Computed values

crystal  symmetry  functional  cell volume V (4 atoms) [Å³]  volume per atom [Å³]
hexagonal InNi  P6₃/mmc  HSE06 hybrid DFT  69.35  17.34